Computed values

[r²SCAN] GeIrSe in P21: lattice vibrational free energy at 50 K = 34 meV per atom, lattice vibrational free energy at 100 K = 32 meV per atom, lattice vibrational free energy at 200 K = 16 meV per atom, lattice vibrational free energy at 298 K = -10 meV per atom, lattice vibrational free energy at 600 K = -134 meV per atom, lattice vibrational free energy at 1000 K = -357 meV per atom
[r²SCAN+rVV10] MgSb in Pbca: lattice vibrational free energy at 50 K = 28 meV per atom, lattice vibrational free energy at 100 K = 22 meV per atom, lattice vibrational free energy at 200 K = 0.0 meV per atom, lattice vibrational free energy at 298 K = -34 meV per atom, lattice vibrational free energy at 600 K = -180 meV per atom, lattice vibrational free energy at 1000 K = -433 meV per atom
[r²SCAN+rVV10] Ba2N2I in C2/c: lattice vibrational free energy at 50 K = 43 meV per atom, lattice vibrational free energy at 100 K = 38 meV per atom, lattice vibrational free energy at 200 K = 16 meV per atom, lattice vibrational free energy at 298 K = -16 meV per atom, lattice vibrational free energy at 600 K = -154 meV per atom, lattice vibrational free energy at 1000 K = -393 meV per atom
[r²SCAN] Cu2FeInS4 in I-42m: lattice vibrational free energy at 50 K = 37 meV per atom, lattice vibrational free energy at 100 K = 33 meV per atom, lattice vibrational free energy at 200 K = 15 meV per atom, lattice vibrational free energy at 298 K = -12 meV per atom, lattice vibrational free energy at 600 K = -139 meV per atom, lattice vibrational free energy at 1000 K = -366 meV per atom
[r²SCAN] HgB4O7 in Pmn21: lattice vibrational free energy at 50 K = 118 meV per atom, lattice vibrational free energy at 100 K = 117 meV per atom, lattice vibrational free energy at 200 K = 112 meV per atom, lattice vibrational free energy at 298 K = 102 meV per atom, lattice vibrational free energy at 600 K = 48 meV per atom, lattice vibrational free energy at 1000 K = -72 meV per atom
[r²SCAN+rVV10] BaSb2S4 in P21/c: lattice vibrational free energy at 50 K = 29 meV per atom, lattice vibrational free energy at 100 K = 24 meV per atom, lattice vibrational free energy at 200 K = 2 meV per atom, lattice vibrational free energy at 298 K = -31 meV per atom, lattice vibrational free energy at 600 K = -176 meV per atom, lattice vibrational free energy at 1000 K = -426 meV per atom
[r²SCAN] KOsF6 in R-3: lattice vibrational free energy at 50 K = 51 meV per atom, lattice vibrational free energy at 100 K = 47 meV per atom, lattice vibrational free energy at 200 K = 30 meV per atom, lattice vibrational free energy at 298 K = 4 meV per atom, lattice vibrational free energy at 600 K = -114 meV per atom, lattice vibrational free energy at 1000 K = -327 meV per atom
[r²SCAN+U] FrLuMo2O8 in P-3m1: lattice vibrational free energy at 50 K = 62 meV per atom, lattice vibrational free energy at 100 K = 58 meV per atom, lattice vibrational free energy at 200 K = 41 meV per atom, lattice vibrational free energy at 298 K = 15 meV per atom, lattice vibrational free energy at 600 K = -99 meV per atom, lattice vibrational free energy at 1000 K = -304 meV per atom
[r²SCAN+U] ErCrTeO6 in P-31c: lattice vibrational free energy at 50 K = 74 meV per atom, lattice vibrational free energy at 100 K = 72 meV per atom, lattice vibrational free energy at 200 K = 65 meV per atom, lattice vibrational free energy at 298 K = 51 meV per atom, lattice vibrational free energy at 600 K = -28 meV per atom, lattice vibrational free energy at 1000 K = -186 meV per atom
[r²SCAN] Bi3InMo2O12 in C2/c: lattice vibrational free energy at 50 K = 61 meV per atom, lattice vibrational free energy at 100 K = 58 meV per atom, lattice vibrational free energy at 200 K = 45 meV per atom, lattice vibrational free energy at 298 K = 23 meV per atom, lattice vibrational free energy at 600 K = -79 meV per atom, lattice vibrational free energy at 1000 K = -270 meV per atom
[r²SCAN+rVV10] RbMnSb in P4/nmm: lattice vibrational free energy at 50 K = 19 meV per atom, lattice vibrational free energy at 100 K = 12 meV per atom, lattice vibrational free energy at 200 K = -16 meV per atom, lattice vibrational free energy at 298 K = -56 meV per atom, lattice vibrational free energy at 600 K = -223 meV per atom, lattice vibrational free energy at 1000 K = -504 meV per atom
[r²SCAN+U] CoMn2TiO6 in R3: lattice vibrational free energy at 50 K = 67 meV per atom, lattice vibrational free energy at 100 K = 66 meV per atom, lattice vibrational free energy at 200 K = 59 meV per atom, lattice vibrational free energy at 298 K = 45 meV per atom, lattice vibrational free energy at 600 K = -35 meV per atom, lattice vibrational free energy at 1000 K = -196 meV per atom